Task: estimate the r²SCAN+rVV10 result for monoclinic Bi2In2Mg (Cm).
Answer: resistivity–mean free path product along the worst axis 66.6 ×10⁻¹⁶ Ω m²

Task: estimate the r2SCAN result for tetragonal Si4Tb2Ti3 (P4_12_12).
Answer: resistivity–mean free path product along the worst axis 53.8 ×10⁻¹⁶ Ω m² and current spin polarization 5 %

Q: What does r2SCAN give for hexagonal In2La6Ni (P-62m)?
A: The resistivity–mean free path product along the worst axis is 68.1 ×10⁻¹⁶ Ω m² and the current spin polarization is 9 %.

Task: estimate the r²SCAN+rVV10 result for monoclinic BiGeTe2Y4 (P2/m).
Answer: resistivity–mean free path product along the worst axis 30.7 ×10⁻¹⁶ Ω m²

Q: What does r2SCAN give for orthorhombic InLaPt4 (Cmmm)?
A: The resistivity–mean free path product along the worst axis is 20.2 ×10⁻¹⁶ Ω m².

Q: What does r2SCAN give for trigonal CoMo2P4V (P-3m1)?
A: The resistivity–mean free path product along the worst axis is 22.0 ×10⁻¹⁶ Ω m².

Q: What does r²SCAN+rVV10 give for rhombohedral ScSr3Te8Y3 (R-3m)?
A: The resistivity–mean free path product along the worst axis is 41.6 ×10⁻¹⁶ Ω m².

Task: estimate the r2SCAN result for rhombohedral GeSe8Ti4 (R-3m).
Answer: resistivity–mean free path product along the worst axis 217 ×10⁻¹⁶ Ω m² and current spin polarization 71 %

Q: What does r2SCAN give for Y4PdPt3 (Pm)?
A: The resistivity–mean free path product along the worst axis is 24.6 ×10⁻¹⁶ Ω m².

Task: estimate the r2SCAN result for tetragonal Ge2InY2 (P4/mbm).
Answer: resistivity–mean free path product along the worst axis 22.4 ×10⁻¹⁶ Ω m²

Task: estimate the r2SCAN result for monoclinic Ge2Mg8Rh (C2/m).
Answer: resistivity–mean free path product along the worst axis 56.1 ×10⁻¹⁶ Ω m²

Q: What does r2SCAN give for monoclinic Ag13In5 (Pm)?
A: The resistivity–mean free path product along the worst axis is 16.2 ×10⁻¹⁶ Ω m².

Q: What does r2SCAN give for orthorhombic In2Sc5Y (Pbam)?
A: The resistivity–mean free path product along the worst axis is 29.5 ×10⁻¹⁶ Ω m² and the current spin polarization is 22 %.

Task: estimate the r²SCAN+rVV10 result for tetragonal Ag2AuGeSe4 (I-4).
Answer: resistivity–mean free path product along the worst axis 30.4 ×10⁻¹⁶ Ω m²

Task: estimate the r2SCAN result for CrNiPd3 (C2/c).
Answer: resistivity–mean free path product along the worst axis 23.9 ×10⁻¹⁶ Ω m²

Task: estimate the r2SCAN result for orthorhombic GaNiPd14 (Amm2).
Answer: resistivity–mean free path product along the worst axis 17.4 ×10⁻¹⁶ Ω m² and current spin polarization 15 %